DFT results

When La3AuAl3 (C2/m) is calculated with r2SCAN, the states at the Fermi level per eV per atom of its element (La 5d) is 0.81, the states at the Fermi level per eV per atom of its element (La 4f) is 0.082, the states at the Fermi level per eV per atom of its element (Au 5d) is 0.098 and the states at the Fermi level per eV per atom of its element (Al 3p) is 0.54. When free carriers (electrons) in CdI2-type MgI2 (No. 164) is calculated with HSE06+SOC, the Seebeck coefficient at 600 K (doping 1e+18 per cm³) is -662 μV/K, the Seebeck coefficient at 600 K (doping 1e+19 per cm³) is -464 μV/K, the Seebeck coefficient at 600 K (doping 1e+20 per cm³) is -269 μV/K and the Seebeck coefficient at 600 K (doping 1e+21 per cm³) is -94 μV/K. When SmBS3 (No. 33) (at 300 K) is calculated with r2SCAN, the lattice thermal conductivity within one 100 nm grain (a) is 1.1 W/(m K), the lattice thermal conductivity within one 100 nm grain (b) is 1.1 W/(m K) and the lattice thermal conductivity within one 100 nm grain (c) is 1.4 W/(m K). We ran HSE06 on SnHf2Ba3O9 (No. 164) and found that its calculated smallest direct gap is 6.153 eV. When NiSr3Ge2O8 (No. 164) is calculated with r2SCAN+U, the log moment slope with log volume is -0.01 and the hydrostatic bulk modulus is 104 GPa. When BaSr2Ca (Pmmm) is calculated with r2SCAN, the calculated band gap is 0.00 eV. When free carriers (electrons) in SnZn2GeP4 (No. 82) is calculated with r2SCAN+SOC, the highest power factor over relaxation time (with a coefficient of at least 100 microvolt per K, 300 K) is 14 ×10¹⁰ W/(m K² s). We ran r2SCAN, against HSE06's band edges on interstitial H in LiTaS2 (R3m) and found that its defect's donor level, below the conduction-band bottom is 0.10 eV, its defect's acceptor level, above the valence-band top is 1.10 eV, its defect's deepest level, from the nearer band edge is 0.10 eV and its formation energy of interstitial H⁺ at the valence-band top is 1.04 eV. We ran r2SCAN on CdCa3SrO5 (No. 71) and found that its energy above competing phases is 92 meV/atom. When VNO2F6 (Cmmm) (at 0.5 GPa) is calculated with r2SCAN+D3(BJ), the calculated band gap is 3.50 eV. When a dilute Al impurity in TaTiC2 (No. 123) is calculated with r2SCAN (remark: it replaces Ti), the heat of solution at saturation is 1.02 eV and the change of volume is -0.8 Å³ per solute atom. We ran r2SCAN+U on BiMnO5P (No. 14) (remark: without LO-TO splitting) and found that its highest zone-center phonon is 1101 cm⁻¹. We ran r2SCAN+rVV10 on HfBiTe (No. 166) and found that its width of hyperbolic range is 0.10 eV and its mean interband ε2 from 800 to 2500 nm is 21. When mobile holes (h⁺) in AsSeS (No. 4) is calculated with HSE06+SOC, the Seebeck coefficient at 600 K (doping 1e+18 per cm³) is 645 μV/K, the Seebeck coefficient at 600 K (doping 1e+19 per cm³) is 448 μV/K, the Seebeck coefficient at 600 K (doping 1e+20 per cm³) is 260 μV/K and the Seebeck coefficient at 600 K (doping 1e+21 per cm³) is 98 μV/K. When InCd8Ag2La (No. 141) is calculated with r2SCAN, the magnetic moment is 0.00 μB per atom. When interstitial potassium (K_{i}) diffusion in BN (zinc-blende, q = +1) is calculated with RPA+ on HSE06's orbitals (remark: The program warned of close_contact; this method missed its lab check), the migration barrier (in all three dimensions) is 1.50 eV. We ran r2SCAN on GaLa3Si3 (No. 44) and found that its plasma frequency is 2.82 eV, its rms Fermi velocity is 4.10 ×10⁵ m/s, its resistivity times mean free path is 26.8 ×10⁻¹⁶ Ω m², its lowest plasma frequency is 2.10 eV, its highest plasma frequency is 3.67 eV and its resistivity times mean free path along best axis is 17.3 ×10⁻¹⁶ Ω m². We ran PBEsol on B2 CoSi (spins alternating (001) planes) and found that its density is 6.888 g/cm³ and its mean distance to the nearest neighbour is 2.407 Å. Experimentally, CoSi (FeSi type, P213) has a density of 6.592 g/cm³ (X-ray). When Cu2CoGeAs3 (No. 44) is calculated with r2SCAN+rVV10, the calculated band gap is 0.00 eV. We ran r2SCAN on the (111) face of CsCl-type ZnTb (outermost layer a half-occupied layer of Zn, subsurface Tb) and found that its tensile surface stress averaged over directions is 1.3 N/m. We ran r2SCAN on Na3ThP3O11 (No. 2) and found that its mean Bader charge (Na) is 0.90 e, its mean Bader charge (Th) is 2.95 e, its mean Bader charge (P) is 3.87 e and its mean Bader charge (O) is -1.57 e. We ran PBEsol+DMFT on Zn3MnTe4 (No. 111) (+0.8% biaxial strain in the (110) plane) and found that its largest lasting moment of a d shell in the paramagnet is 4.820 μB and its largest instantaneous moment of a d shell is 4.839 μB. When LuAg(CO3)2 (C2/c) is calculated with HSE06, the calculated band gap is 4.90 eV. We ran r2SCAN+rVV10 on a tetragonal AlInAs2(112) [zincblende (110)]/SiO2(100) [P41212] junction and found that its shortest distance across is 1.73 Å. We ran DD-RSH-CAM on the Cl_{O} defect in tetragonal TiBaO3 (site 1b at 0.5 0.5 0.04) (remark: further charges may be stable; By its imaginary polar vibration the perfect crystal would distort at 0 K, and these numbers are for the undistorted form) and found that its emission width at 300 K (hole capture at charge 0) is 0.67 eV. We ran r2SCAN+SOC on kurnakovite (MgB3O3(OH)5·5H2O) and found that its r2SCAN gap with the coupling is 5.83 eV. When Ba4SeTe3 (No. 65) is calculated with PBEsol, the transverse speed of sound in a polycrystal is 1.900 km/s and the elastic Debye temperature is 183.8 K. When HfPS (Immm) is calculated with r2SCAN, the mean interband ε2 from 800 to 2500 nm is 7.3. We ran HSE06 on ReNa3Br2Cl6 (No. 12) and found that its calculated least direct gap is 0.79 eV. We ran HSE06 on OsTb4Br4 (No. 15) (remark: 4f levels left out) and found that its calculated least direct gap is 1.25 eV, its calculated band gap with spin-orbit coupling is 1.08 eV and its calculated least direct gap with spin-orbit coupling is 1.12 eV. We ran vdW-DF-C09 on SnPb2Mg2S5 (No. 160) (+2.4% uniaxial strain along [0001]) and found that its volume is 22.7 Å³ per atom. We ran r2SCAN+SOC on Mg3Si2As4 (No. 15) and found that its valence spin splitting is 0.00 meV, its valence spin splitting coefficient α is 0.00 eV Å, its conduction spin splitting is 0.00 meV and its conduction spin splitting coefficient α is 0.00 eV Å.